Calculated properties

Formula	Space group	Case	Method	Remark	Result	measured
Ba10N5ICl4	R-3m	-	r2SCAN+rVV10	-	in-plane (ab) hole effective mass 2.0 mₑ; m*_h,∥c 4.9 mₑ	-
C26H10F2N4Se2	P-1	-	r2SCAN+rVV10	-	elastic constant C11 23.1 GPa; elastic constant C12 6.7 GPa; elastic constant C13 4.8 GPa; elastic constant C22 26.0 GPa; elastic constant C23 12.4 GPa; elastic constant C33 37.0 GPa	-
Cu6MgO8	Fm-3m	-	DFT (r2SCAN)	-	Cu–O nearest-neighbor distance 1.88 angstrom; Mg–O nearest-neighbor distance 2.20 angstrom	-
Ca2SnO4	Pbam	N on O's site, site 4g at 0.23 0.05 0, in the growth that favours it most	r2SCAN with HSE06 band edges	-	E_f(q = 0, E_F = E_VBM) 2.94 eV; E_f(q = -1, E_F = E_VBM) 5.46 eV	-
wurtzite aluminum nitride	-	diffusion of interstitial silicon, charge state +4	hybrid DFT (HSE06)	r2SCAN's barrier changed by +0.40 eV from the smaller supercell to the larger, so it may not be converged in the cell's size	E_mig within the (0 0 1) plane 2.85 eV	-
InAl2P3	Imm2	-	DFT (PBEsol)	-	ρ 3.301 g/cm^3; average nearest-neighbor distance ⟨d_NN⟩ 2.390 angstrom; a 3.960 angstrom; unit-cell parameter b 11.87 angstrom; cell parameter along the c axis 5.600 angstrom; mean P-site bond distance (CN = 4) 2.427 angstrom	-
CaTi4Sn3O12	Pmmn	-	DFT (r2SCAN)	-	average volume per atom 13.6 Å³ per atom	-
Ta5W4Zn	P4/mmm	-	SevenNet-l3i5 (machine-learned potential)	-	bulk modulus B_0 233 GPa	-
Ac3Mn2PuN6	C2/m	-	DFT (r2SCAN)	-	DOS at the Fermi level (SOC included) 0.27 per eV per atom	-
NaAg2InF8	I422	-	DFT (r2SCAN)	-	m*_h,∥c 34 mₑ	-
BaSr2Sb2	P-3m1	electrons	HSE06 with spin–orbit coupling	-	Seebeck coefficient (1e+18 cm⁻³ doping, 600 K) -621 μV/K; Seebeck coefficient (1e+19 cm⁻³ doping, 600 K) -423 μV/K; Seebeck coefficient (1e+20 cm⁻³ doping, 600 K) -233 μV/K; Seebeck coefficient (1e+21 cm⁻³ doping, 600 K) -88 μV/K	-
YZrAs	P4/nmm	-	DFT (r2SCAN)	-	absorptive part ε_2 of the interband dielectric function averaged from 800 to 2500 nm 23	-
Y impurity at the Ti site of the Ti5Si3(10-11)/Si(001) heterointerface	-	1.69×10¹⁴ per cm²	DFT (r2SCAN)	the contact is strongly strained; an idealized interface; this method failed its lab check	relative energy of an interstitial in bulk silicon (main interface site as zero) 4.19 eV; energy on the Ti site in the first atomic layer of Ti5Si3 relative to the main interface site 0.00 eV; solute energy measured from the principal interface site (substitutional for Ti, third Ti5Si3 atomic plane) 0.80 eV; ΔE (substituting for Ti in bulk Ti5Si3, relative to the main interface site) 1.35 eV	-
Fe2IrAl3(110) slab	P4/mmm	4.1 Å film	PBEsol+DMFT	-	largest persistent d-electron local moment in the paramagnet 1.759 Bohr magnetons; maximum instantaneous local moment of a d shell 2.275 Bohr magnetons; quasiparticle mass renormalisation 3.888	-
CsLaZnTe3	Cmcm	-	ensemble Monte Carlo (on r2SCAN's valleys corrected by HSE06)	with couplings borrowed from higher states	drop in electron drift velocity from its peak to its value at twice the peak field 22 %; peak drift velocity v_p of electrons 0.64 10⁷ cm/s; field required for 90% of maximum electron velocity 81 kV/cm; Monte Carlo electron mobility along the field 75 cm²/(V s); electron peak-velocity field 110 kV/cm; average carrier energy for electrons under a 100 kV/cm applied field 0.181 eV	-
cubic Co(100)/cubic LaMg(100) interface	-	-	r2SCAN+rVV10	-	ideal work of separation 2.57 J/m²; shortest distance across the interface 2.65 angstrom; contact potential difference Φ(Co) − Φ(LaMg) 1.94 eV	-
RbCaGeBr5	C2/c	-	r2SCAN+rVV10	-	calculated minimum direct band gap 3.51 eV	-
LaScNi2Sn2	P-3m1	at 3 GPa	hybrid DFT (HSE06)	without LO-TO splitting	ω_max(Γ) 243 cm^-1	-
CoPt4	I4/mmm	nickel-on-cobalt substitution, 1 in 5	PBEsol+DMFT	-	largest persistent d-electron local moment in the paramagnet 1.526 Bohr magnetons; maximum instantaneous local moment of a d shell 1.911 Bohr magnetons	-
Rb2AgF6	C2/m	-	DFT (r2SCAN)	-	electron effective mass 6.70 mₑ	-
Fe2SiO4	Pnma	at 600 K	r2SCAN+U	-	median free path ℓ of the phonons that carry heat 6.0 nm; median velocity of the phonons responsible for heat conduction 3.3 km/s; median heat-carrier lifetime 1.8 ps	-
nickel selenate	Pmn21	-	r2SCAN+U	-	Néel temperature 32 K; mean-field transition temperature T_MF 51 K; Weiss temperature θ_W -70 K; magnon energy bandwidth 16 meV; maximum magnon velocity 8.2 km/s	NiSeO4 (phase not stated): Néel temperature 27 K
La2ZrTe4Se	Pnma	start: r²SCAN	G0W0@r2SCAN	-	minimum direct G0W0 band gap (r2SCAN starting point) 1.40 eV; lowest direct bandgap relative to the fundamental bandgap (one-shot GW from r2SCAN) 0.00 eV	-
Ag2HgSnSTe3	Cm	germanium-on-tin substitution, 1 in 4	MACE-MPA-0+D3(BJ) (machine-learned potential)	-	substitution energy E_sub 0.29 eV	-
TaSb3S8	R-3m	-	r2SCAN+rVV10	-	energy per unit area required to peel a layer from the bulk 16.4 meV/Å²; layer exfoliation energy (ΔE_exf) 65 meV per atom; exfoliation energy relative to a lower-energy bulk stacking 17.2 meV/Å²; monolayer density of states at the Fermi level 0.34 per eV per atom; work function W of the 2D sheet 5.73 eV	-
MgCdSeS	R3m	-	r2SCAN+rVV10	-	ratio of bulk to shear moduli (K/G) 3.30; v_l 4.40 km/s; shear wave velocity 2.04 km/s; average sound velocity 2.30 km/s; Debye temperature θ_D 233 K; κ_min 0.55 W/m·K	-
beta-selenium dioxide	-	-	r2SCAN and r2SCAN+rVV10	signs depend on the cell's orientation	electro-optic coefficient r33 9.55 pm/V; electro-optic coefficient r51 9.17 pm/V; electro-optic coefficient r13 3.16 pm/V; electro-optic coefficient r42 1.89 pm/V; electro-optic coefficient r23 -0.67 pm/V	-
Ge5Te6	R-3m	-	DFT (LDA)	doubtful: it includes the strain energy of another functional's geometry	heat of formation -0.08 eV per atom	-
La3AlO6	Cmc21	Si on Al's site	r2SCAN with HSE06 band edges	further charges may be stable	number of unpaired electrons in the +1 charge state 0.00; number of unpaired electrons in the 0 charge state 1	-
Ag2CuFeF7	C2/c	-	hybrid DFT (HSE06)	-	calculated E_gap 3.08 eV	-
La2Ag6AlGa3	P-6m2	-	DFT (PBEsol)	-	second-order elastic constant C33 144.6 GPa; second-order elastic constant C44 39.78 GPa; Poisson's ratio (Voigt–Reuss–Hill average) 0.351; longitudinal wave speed c_L in a polycrystal 4.000 km/s; isotropic aggregate V_S 1.918 km/s; elastic-constant Debye temperature T_D 237.6 K	-
SrLaAgSi3	Fmmm	-	DFT (r2SCAN)	-	average Bader charge of Sr 1.37 e; average Bader charge of La 1.51 e; average Bader charge of Ag -0.79 e; average Bader charge of Si -0.70 e	-